Computed values

r2SCAN run on Y2MgPd (space group P4/mmm) finished: L* (CIELAB colour) = 77, CIE a* = -3, colour coordinate b* = 5, chroma (C*ab) = 6
r2SCAN run on Ir2ZrGa (space group I4/mmm) finished: L* (CIELAB colour) = 74, CIE a* = 2, colour coordinate b* = -6, chroma (C*ab) = 6
r2SCAN run on Co3NiAl4 (space group P4/mmm) finished: L* (CIELAB colour) = 73, CIE a* = 1, colour coordinate b* = 7, chroma (C*ab) = 7
r2SCAN run on Mg2InGa (space group Fm-3m) finished: L* (CIELAB colour) = 83, CIE a* = 23, colour coordinate b* = -14, chroma (C*ab) = 27
r2SCAN run on MgTiCuIn (space group P4mm) finished: L* (CIELAB colour) = 79, CIE a* = 2, colour coordinate b* = -1, chroma (C*ab) = 2
r2SCAN run on BaIn2Sn8 (space group C2/m) finished: L* (CIELAB colour) = 88, CIE a* = -1, colour coordinate b* = 0.00, chroma (C*ab) = 1
r2SCAN run on HfTa4Mn5 (space group P4/mmm) finished: L* (CIELAB colour) = 81, CIE a* = 0.00, colour coordinate b* = -2, chroma (C*ab) = 2
r2SCAN run on Rh4SnGe3 (space group Pm) finished: L* (CIELAB colour) = 77, CIE a* = -2, colour coordinate b* = 4, chroma (C*ab) = 5